Simulation summary

| Compound | Space group | System | Functional | Result |
|---|---|---|---|---|
| LaAgOTe | P4/nmm | Zr on La's site, in the growth that favours it most | r2SCAN with HSE06 band edges | formation energy with Fermi level at valence band top (charge +1) 0.29 eV; formation energy with Fermi level at valence band top (charge -1) 3.74 eV |
| ZrV4Ru5 | P4/mmm | - | r2SCAN meta-GGA | states at the Fermi level 0.87 per eV per atom |